Calculated properties

* Ga4PtRu2 (space group I4/mmm): HSE lowest optical phonon at the zone centre (negative if imaginary) 28.16 cm⁻¹
* HfCuP2 (space group P4/nmm): MACE-MPA-0 (machine-learned potential) lowest optical phonon at the zone centre (negative if imaginary) 66.77 cm⁻¹
* Au5Zn (space group P-62m): PET-OMat-S (machine-learned potential) lowest optical phonon at the zone centre (negative if imaginary) 44.88 cm⁻¹
* ZrPtS3Te (space group P3m1), on the lattice of ZrHfS3Te: rVV10 lowest optical phonon at the zone centre (negative if imaginary) 13.44 cm⁻¹
* ScGe (space group Cmcm): GGA-PBEsol lowest optical phonon at the zone centre (negative if imaginary) 113.8 cm⁻¹
* ordered Ge0.3Si0.7 (space group Imm2), on the lattice of Sn3Si7: r²SCAN lowest optical phonon at the zone centre (negative if imaginary) 83.19 cm⁻¹
* laitakarite (Bi4Se3) (space group R-3m): MACE-MPA-0+D3(BJ) (machine-learned potential) lowest optical phonon at the zone centre (negative if imaginary) 34.73 cm⁻¹
* Sn7C (space group Pmm2): SevenNet-l3i5 (machine-learned potential) lowest optical phonon at the zone centre (negative if imaginary) 29.60 cm⁻¹
* BaSrAu2Ga2Sn4 (space group Amm2): HSE lowest optical phonon at the zone centre (negative if imaginary) 47.18 cm⁻¹
* NbKRb2O4 (space group I-42m): GGA-PBEsol lowest optical phonon at the zone centre (negative if imaginary) 61.84 cm⁻¹, mean electronic relative permittivity 2.626, long-wavelength refractive index (mean over directions) 1.621, birefringence (extraordinary less ordinary index) 0.028
* antiperovskite SnCa3O (space group Pm-3m), -3% uniaxial strain along [111]: rev-vdW-DF2 lowest optical phonon at the zone centre (negative if imaginary) 112.5 cm⁻¹
* LaFI2 (space group P63/mmc): LDA lowest optical phonon at the zone centre (negative if imaginary) 17.17 cm⁻¹
* Sc2YLa3Se3S3 (space group Cm), on the lattice of La3YLu2Se3S3: GGA-PBEsol lowest optical phonon at the zone centre (negative if imaginary) 89.15 cm⁻¹
* Zn3Be3Se4Te2 (space group P3m1): SevenNet-0 (machine-learned potential) lowest optical phonon at the zone centre (negative if imaginary) 29.90 cm⁻¹
* Zn8Hg (space group I4/mmm): GGA-PBEsol lowest optical phonon at the zone centre (negative if imaginary) 48.51 cm⁻¹
* AuKCsAs (space group Ama2), on the lattice of RbKAuAs: HSE lowest optical phonon at the zone centre (negative if imaginary) 43.32 cm⁻¹
* PdRb2F2Cl2 (space group Pmm2): PET-MAD-S 1.6 (machine-learned potential) lowest optical phonon at the zone centre (negative if imaginary) 70.97 cm⁻¹
* Na2In2S3Te (space group C2): SevenNet-0+D3(BJ) (machine-learned potential) (remark: doubtful: it relaxed to a cell whose proportions differ from the given one's by over 8%) lowest optical phonon at the zone centre (negative if imaginary) 52.67 cm⁻¹
* Ga2Ni4TiY (space group P-6m2): SevenNet-l3i5 (machine-learned potential) lowest optical phonon at the zone centre (negative if imaginary) 68.52 cm⁻¹
* L12 Pt3Ti, at 4 GPa: HISS+SOC lowest optical phonon at the zone centre (negative if imaginary) 112.6 cm⁻¹
* NaAsTe2 (space group R-3m): PET-OMat-S (machine-learned potential) lowest optical phonon at the zone centre (negative if imaginary) 73.98 cm⁻¹
* AlCuIr2 (space group Fm-3m): HSE lowest optical phonon at the zone centre (negative if imaginary) 138.4 cm⁻¹
* Sn3Se4 (space group Pbam): HISS (remark: doubtful: it relaxed to a cell whose proportions differ from the given one's by over 8%) lowest optical phonon at the zone centre (negative if imaginary) 27.33 cm⁻¹
* solid hydrogen peroxide (HO) (space group P41212): PET-OMat-S+D3(BJ) (machine-learned potential) lowest optical phonon at the zone centre (negative if imaginary) 96.63 cm⁻¹